DFT results

ThP<sub>2</sub> [#62]
functional: DFT-r2SCAN
colour CIELAB (L*): 75
colour CIELAB (a*): 0.00
colour CIELAB (b*): -4
colour CIELAB (C*): 4

ScGaAl [P-6m2]
functional: DFT-HSE06
calculated band gap: 0.0 eV

Mn<sub>2</sub>InSn [#123]
functional: PET-OMat-S (machine-learned potential)
remark: not the ground state
formation energy: 0.2 eV/atom

Sc<sub>2</sub>Zr<sub>3</sub>Ru<sub>2</sub> [#12]
functional: DFT-r2SCAN
absorption of a small sphere in water (400 to 700 nm): 13 μm²/μm³
absorption of a small sphere in water (700 to 1350 nm): 4.8 μm²/μm³

BaCaRhIn<sub>2</sub> [#123]
functional: DFT-r2SCAN
elastic constant (C11): 130 GPa
elastic constant (C12): 12.5 GPa
elastic constant (C13): 18.0 GPa
elastic constant (C33): 103 GPa
elastic constant (C44): 14.8 GPa
elastic constant (C66): 12.9 GPa

TlLaZnSe<sub>3</sub> [#63]
functional: r²SCAN+rVV10
electron effective mass: 0.40 m_e

MoSi2-type Hf<sub>2</sub>Cu
functional: DFT-r2SCAN
formation energy: -0.2 eV/atom

Ti<sub>2</sub>Ni<sub>3</sub>Cu [#164]
functional: DFT-r2SCAN
formation energy: -0.3 eV/atom

AgSeF<sub>5</sub> [#9]
functional: DFT-r2SCAN
distance to the next valence band: 0.00 eV

stillwellite-type LaSiBO<sub>5</sub> [#144], Mg<sub>La</sub>
functional: r²SCAN with HSE06 band edges
remark: further charges may be stable
unpaired electrons (charge 0): 1
unpaired electrons (charge -1): 0.00

V<sub>5</sub>Al<sub>4</sub>(110) slab [#139], 6.1 Å thick film
functional: r²SCAN+D3(BJ)
work function: 4.6 eV

Ti<sub>4</sub>Fe<sub>3</sub>Pt [#123]
functional: DFT-r2SCAN
states at the Fermi level per eV per atom of its element (Ti 3d): 0.50
states at the Fermi level per eV per atom of its element (Fe 3d): 0.42
states at the Fermi level per eV per atom of its element (Pt 5d): 0.23

Tl2VBr5Cl [I4mm]
functional: r²SCAN+U+rVV10
Neel temperature: 1.6 K
mean field temperature: 3.8 K
Curie Weiss temperature: -3.1 K
magnon bandwidth: 2.2 meV
fastest magnon speed: 1.6 km/s

kotulskite (PdTe), uniaxial strain ∥ [0001]: -2.25%, transverse dimensions constant
functional: r²SCAN+SOC
density of states within about 0.2 eV of the Fermi level: 0.517 states/eV per atom
mean Fermi velocity: 5.455 10⁵ m/s
energy relative to the unstrained cell: 5.379 meV/atom
uniaxial stress, positive in tension: -3.643 GPa

CaCdMnF<sub>6</sub> [#102]
functional: DFT-HSE06
sizes of the largest moments within atomic spheres (Mn): 4.28 μB

CaScAu2Si2 [P-6m2]
functional: DFT-r2SCAN
resistivity times mean free path along worst axis: 20.3 ×10⁻¹⁶ Ω m²